First-principles data

Within r2SCAN+rVV10, Cs₂GeO₂S [#12] is found to have a mean atoms-in-molecules (AIM) charge on Cs of 0.84 e, a mean atoms-in-molecules (AIM) charge on Ge of 2.07 e, a mean atoms-in-molecules (AIM) charge on O of -1.32 e and a mean atoms-in-molecules (AIM) charge on S of -1.11 e. Ag₃Au₃In [#176] was studied in r2SCAN meta-GGA, where its mean atoms-in-molecules (AIM) charge on Ag equals 0.05 e, its mean atoms-in-molecules (AIM) charge on Au equals -0.25 e and its mean atoms-in-molecules (AIM) charge on In equals 0.62 e. Within r2SCAN+rVV10, CsPtS₂ [#63] is found to have a mean atoms-in-molecules (AIM) charge on Cs of 0.84 e, a mean atoms-in-molecules (AIM) charge on Pt of 0.28 e and a mean atoms-in-molecules (AIM) charge on S of -0.56 e. Within r2SCAN+rVV10, CaYAgTe₂S [#63] is found to have a mean atoms-in-molecules (AIM) charge on Ag of 0.08 e, a mean atoms-in-molecules (AIM) charge on Ca of 1.52 e, a mean atoms-in-molecules (AIM) charge on Y of 1.90 e, a mean atoms-in-molecules (AIM) charge on Te of -1.12 e and a mean atoms-in-molecules (AIM) charge on S of -1.25 e. Within r2SCAN+rVV10, Cs2PtI2Br4 [I4/mmm] is found to have a mean atoms-in-molecules (AIM) charge on Cs of 0.84 e, a mean atoms-in-molecules (AIM) charge on Pt of 0.50 e, a mean atoms-in-molecules (AIM) charge on I of -0.25 e and a mean atoms-in-molecules (AIM) charge on Br of -0.42 e. La₃Mg₂Al [#123] was studied in r2SCAN meta-GGA, where its mean atoms-in-molecules (AIM) charge on La equals 0.83 e, its mean atoms-in-molecules (AIM) charge on Mg equals -0.54 e and its mean atoms-in-molecules (AIM) charge on Al equals -1.41 e. Within r2SCAN+rVV10, RbBr₆Cl [#1] is found to have a mean atoms-in-molecules (AIM) charge on Rb of 0.87 e, a mean atoms-in-molecules (AIM) charge on Br of -0.08 e and a mean atoms-in-molecules (AIM) charge on Cl of -0.37 e. KFe₂(HSeO₃)(SeO₃)₃ [#3] was studied in r2SCAN+U, where its mean atoms-in-molecules (AIM) charge on K equals 0.89 e, its mean atoms-in-molecules (AIM) charge on Fe equals 2.00 e, its mean atoms-in-molecules (AIM) charge on H equals 0.66 e, its mean atoms-in-molecules (AIM) charge on Se equals 2.08 e and its mean atoms-in-molecules (AIM) charge on O equals -1.16 e. Within r2SCAN meta-GGA, CrMn2Ru [Fm-3m] is found to have a mean atoms-in-molecules (AIM) charge on Cr of 0.40 e, a mean atoms-in-molecules (AIM) charge on Mn of 0.37 e and a mean atoms-in-molecules (AIM) charge on Ru of -1.13 e. Ti₁₀CuSn₆ [#162] was studied in r2SCAN meta-GGA, where its mean atoms-in-molecules (AIM) charge on Ti equals 1.08 e, its mean atoms-in-molecules (AIM) charge on Cu equals -1.29 e and its mean atoms-in-molecules (AIM) charge on Sn equals -1.59 e. PdAu₃Zn₈ [#1] was studied in r2SCAN meta-GGA, where its mean atoms-in-molecules (AIM) charge on Pd equals -0.48 e, its mean atoms-in-molecules (AIM) charge on Au equals -0.78 e and its mean atoms-in-molecules (AIM) charge on Zn equals 0.35 e. Zr4FeCo3 [I4/mmm] was studied in r2SCAN meta-GGA, where its mean atoms-in-molecules (AIM) charge on Zr equals 1.33 e, its mean atoms-in-molecules (AIM) charge on Fe equals -1.34 e and its mean atoms-in-molecules (AIM) charge on Co equals -1.33 e. Within r2SCAN+rVV10, C₉H₁₀N₄O₃ [#2] is found to have a mean atoms-in-molecules (AIM) charge on C of 0.84 e, a mean atoms-in-molecules (AIM) charge on H of 0.13 e, a mean atoms-in-molecules (AIM) charge on O of -1.19 e and a mean atoms-in-molecules (AIM) charge on N of -1.32 e. Mg₄In₇Sn [#2] was studied in r2SCAN meta-GGA, where its mean atoms-in-molecules (AIM) charge on Mg equals 1.39 e, its mean atoms-in-molecules (AIM) charge on In equals -0.70 e and its mean atoms-in-molecules (AIM) charge on Sn equals -0.68 e. Within r2SCAN meta-GGA, YPtZn₃ [#63] is found to have a mean atoms-in-molecules (AIM) charge on Y of 1.81 e, a mean atoms-in-molecules (AIM) charge on Pt of -1.65 e and a mean atoms-in-molecules (AIM) charge on Zn of -0.05 e. Na₂PdSnF₈ [#2] was studied in r2SCAN meta-GGA, where its mean atoms-in-molecules (AIM) charge on Na equals 0.92 e, its mean atoms-in-molecules (AIM) charge on Pd equals 1.16 e, its mean atoms-in-molecules (AIM) charge on Sn equals 2.83 e and its mean atoms-in-molecules (AIM) charge on F equals -0.73 e. Within r2SCAN meta-GGA, Zr₃Ni₂Cu₄ [#189] is found to have a mean atoms-in-molecules (AIM) charge on Zr of 1.57 e, a mean atoms-in-molecules (AIM) charge on Ni of -1.24 e and a mean atoms-in-molecules (AIM) charge on Cu of -0.56 e. Within r2SCAN meta-GGA, BiGaV2O8 [P-3m1] is found to have a mean atoms-in-molecules (AIM) charge on Bi of 2.10 e, a mean atoms-in-molecules (AIM) charge on Ga of 2.09 e, a mean atoms-in-molecules (AIM) charge on V of 2.27 e and a mean atoms-in-molecules (AIM) charge on O of -1.09 e. Within r2SCAN meta-GGA, SrRh₂Ir [#166] is found to have a mean atoms-in-molecules (AIM) charge on Sr of 1.34 e, a mean atoms-in-molecules (AIM) charge on Rh of -0.40 e and a mean atoms-in-molecules (AIM) charge on Ir of -0.53 e. Within r2SCAN meta-GGA, Sr8Ag2In [C2/m] is found to have a mean atoms-in-molecules (AIM) charge on Sr of 0.97 e, a mean atoms-in-molecules (AIM) charge on Ag of -2.47 e and a mean atoms-in-molecules (AIM) charge on In of -2.79 e. Y₄GeAs₂Se [#10] was studied in r2SCAN meta-GGA, where its mean atoms-in-molecules (AIM) charge on Y equals 1.79 e, its mean atoms-in-molecules (AIM) charge on Ge equals -1.98 e, its mean atoms-in-molecules (AIM) charge on As equals -1.85 e and its mean atoms-in-molecules (AIM) charge on Se equals -1.48 e. Within r2SCAN+U, Tl2ZnNiF6 [P4/mmm] is found to have a mean atoms-in-molecules (AIM) charge on Tl of 0.89 e, a mean atoms-in-molecules (AIM) charge on Zn of 1.52 e, a mean atoms-in-molecules (AIM) charge on Ni of 1.50 e and a mean atoms-in-molecules (AIM) charge on F of -0.80 e. Within r2SCAN meta-GGA, Mg₆NiCu [#38] is found to have a mean atoms-in-molecules (AIM) charge on Ni of -3.37 e and a mean atoms-in-molecules (AIM) charge on Cu of -2.81 e. TiPd₃Cu [#63] was studied in r2SCAN meta-GGA, where its mean atoms-in-molecules (AIM) charge on Ti equals 1.57 e, its mean atoms-in-molecules (AIM) charge on Pd equals -0.51 e and its mean atoms-in-molecules (AIM) charge on Cu equals -0.04 e. SrMg30CoO32 [P4/mmm] was studied in r2SCAN+U, where its mean atoms-in-molecules (AIM) charge on Sr equals 1.46 e, its mean atoms-in-molecules (AIM) charge on Mg equals 1.74 e, its mean atoms-in-molecules (AIM) charge on Co equals 1.32 e and its mean atoms-in-molecules (AIM) charge on O equals -1.72 e. LaMoO₄ [#125] was studied in r2SCAN+U, where its mean atoms-in-molecules (AIM) charge on La equals 2.24 e, its mean atoms-in-molecules (AIM) charge on Mo equals 2.55 e and its mean atoms-in-molecules (AIM) charge on O equals -1.20 e. Ta2Nb10RuAu3 [Pmmm] was studied in r2SCAN meta-GGA, where its mean atoms-in-molecules (AIM) charge on Ta equals 0.54 e, its mean atoms-in-molecules (AIM) charge on Nb equals 0.61 e, its mean atoms-in-molecules (AIM) charge on Ru equals -1.70 e and its mean atoms-in-molecules (AIM) charge on Au equals -1.82 e. SiCl3F [Pnma] was studied in r2SCAN+rVV10, where its mean atoms-in-molecules (AIM) charge on Si equals 3.12 e, its mean atoms-in-molecules (AIM) charge on Cl equals -0.75 e and its mean atoms-in-molecules (AIM) charge on F equals -0.87 e. Within r2SCAN+rVV10, Rb₃K₃HgBr₈ [#166] is found to have a mean atoms-in-molecules (AIM) charge on Rb of 0.84 e, a mean atoms-in-molecules (AIM) charge on K of 0.84 e, a mean atoms-in-molecules (AIM) charge on Hg of 0.79 e and a mean atoms-in-molecules (AIM) charge on Br of -0.73 e. Within r2SCAN+rVV10, RbNaAg₂Se₂ [#164] is found to have a mean atoms-in-molecules (AIM) charge on Rb of 0.78 e, a mean atoms-in-molecules (AIM) charge on Na of 0.84 e, a mean atoms-in-molecules (AIM) charge on Ag of 0.14 e and a mean atoms-in-molecules (AIM) charge on Se of -0.95 e. Within r2SCAN meta-GGA, Hf₃Pt₃As₄ [#220] is found to have a mean atoms-in-molecules (AIM) charge on Hf of 1.92 e, a mean atoms-in-molecules (AIM) charge on Pt of -1.29 e and a mean atoms-in-molecules (AIM) charge on As of -0.47 e. LaZrAl₄ [#216] was studied in r2SCAN meta-GGA, where its mean atoms-in-molecules (AIM) charge on La equals 1.02 e, its mean atoms-in-molecules (AIM) charge on Zr equals 1.05 e and its mean atoms-in-molecules (AIM) charge on Al equals -0.52 e.